DFT results

## CsEuPSe4 (P21/m)
r2SCAN+rVV10 results
hull distance: 0.0 meV/atom
crystal binding energy relative to isolated atoms: 3.70 eV/atom
theoretical density: 4.89 g/cm3